compound & symmetry & functional & result \\
\hline
Y₃Au₅ & P6̄2m, No. 189 & optB88-vdW & conventional cell volume (8 atoms) 177.4 Å³ \\
Ir₆Zn₃Al₂Ga & Immm, No. 71 & DFT (r2SCAN) & conventional cell volume (24 atoms) 323.9 Å³ \\
BaSr8Ca4 & I4/m & DFT-PBEsol & conventional cell volume (Z = 2) 1270 Å³ \\
Mo₂GaC & R3m, No. 160 & DFT-PBEsol & conventional cell volume (hexagonal axes) 155.1 Å³; number of atoms in the cell 12; volume per atom 12.92 Å³ \\
W₄ZnGeC₂ & P6̄m2, No. 187 & rSCAN & conventional cell volume (Z = 1) 105.4 Å³; volume per atom 13.18 Å³ \\
MgZn2Te3 & Pmn21 & PET-MAD-S 1.6 (machine-learned potential) & conventional cell volume 361.7 Å³; number of atoms in the cell 12 \\
body-centered cubic W & - & EAM (force field) & conventional cell volume (2 atoms) 30.96 Å³; volume per atom 15.48 Å³ \\
Mg3MoN4 & Pmn21 & DFT (r2SCAN) & conventional cell volume 204.0 Å³; number of formula units Z 2; volume per atom 12.75 Å³ \\
Zn₂HgS₂Te & Cm, No. 8 & Stillinger-Weber (force field) & conventional cell volume (12 atoms) 291.9 Å³ \\
Ba₂TiSnO₆ & P4/mmm, No. 123 & rigid-ion Morse (force field) & conventional cell volume 134.4 Å³; number of formula units Z 1; volume per atom 13.44 Å³ \\
RbClO₄ & I4₁/amd, No. 141 & DFT (r2SCAN) & conventional cell volume 392.2 Å³; number of atoms in the cell 24 \\
RbGeH₃ & Pnma, No. 62 & r2SCAN+rVV10 & conventional cell volume 358.6 Å³; number of atoms in the cell 20 \\
stannite Cu₂ZnSiTe₄ & - & r2SCAN+rVV10 & conventional cell volume (Z = 2) 418.9 Å³ \\
PtAg₂Cu & Cmmm, No. 65 & DFT (r2SCAN) & conventional cell volume 123.2 Å³; number of atoms in the cell 8 \\
Cd₃Zn₂S₄Te & Imm2, No. 44 & Stillinger-Weber (force field) & conventional cell volume 486.3 Å³; number of formula units Z 2; volume per atom 24.32 Å³ \\
Sc₂Ge₂O₇ & P2₁/c, No. 14 & DFT (r2SCAN) & conventional cell volume (Z = 4) 546.5 Å³ \\
RbGeH₂ & C2, No. 5 & MACE-MPA-0 (machine-learned potential) & conventional cell volume (16 atoms) 384.9 Å³ \\
Pr₂CuSb₄ & P4̄m2, No. 115 & r2SCAN+rVV10 & conventional cell volume 188.2 Å³; number of formula units Z 1; volume per atom 26.89 Å³ \\
SbO₂F & P4₂/mmc, No. 131 & SevenNet-0 (machine-learned potential) & conventional cell volume (Z = 2) 121.0 Å³ \\
CdZn₄S₅ & I4̄, No. 82 & DFT (r2SCAN) & conventional cell volume 412.2 Å³; number of formula units Z 2 \\
Ga₃NP₂ & P3m1, No. 156 & DFT-PBEsol & conventional cell volume (6 atoms) 102.6 Å³; volume per atom 17.10 Å³ \\
Sc₃Hf₂Ti₂Ge₂N₁₀ & P3̄m1, No. 164 & r2SCAN+rVV10 & conventional cell volume 210.9 Å³; number of formula units Z 1; volume per atom 11.10 Å³ \\
SrMg₂Sb₂ & P3̄m1, No. 164 & DFT (r2SCAN) & conventional cell volume 152.1 Å³; number of atoms in the cell 5 \\
CIP & Pmmn, No. 59 & rev-vdW-DF2 & conventional cell volume 189.0 Å³; number of atoms in the cell 6 \\